DFT results

crystal; space group; method; remark; ΔE_mix vs. C2 TiSnS2Se2 and C2 TiSnTe2Se2 [meV/atom]
TiSnTeSSe2; P1, #1; optB86b-vdW; doubtful: it includes the strain energy of another functional's geometry; 0.715